{"compound": "inverse spinel diiron nickel tetraoxide", "space_group": "Imma, No. 74", "method": "B3LYP", "remark": "in the model cell's axes, which needn't be the real crystal's", "elastic stiffness coefficient c11 [GPa]": 309, "elastic stiffness coefficient c12 [GPa]": 115, "elastic stiffness coefficient c13 [GPa]": 140, "elastic stiffness coefficient c33 [GPa]": 267, "elastic stiffness coefficient c44 [GPa]": 88.4, "elastic stiffness coefficient c66 [GPa]": 63.2}
{"compound": "LaInH6", "space_group": "R-3m, No. 166", "method": "DFT-r2SCAN", "remark": "doubtful: the cell is unstable against strain in DFT", "elastic stiffness coefficient c11 [GPa]": 92.06, "elastic stiffness coefficient c12 [GPa]": 51.04, "elastic stiffness coefficient c13 [GPa]": 29.71, "elastic stiffness coefficient c33 [GPa]": 83.78, "elastic stiffness coefficient c44 [GPa]": 5.59}
{"compound": "RuAuBi2O6", "space_group": "R3", "method": "DFT-r2SCAN", "remark": "doubtful: the cell is unstable against strain in DFT", "elastic stiffness coefficient c11 [GPa]": -88.67, "elastic stiffness coefficient c12 [GPa]": 409.3, "elastic stiffness coefficient c13 [GPa]": 50.58, "elastic stiffness coefficient c33 [GPa]": 71.31, "elastic stiffness coefficient c44 [GPa]": 3.10}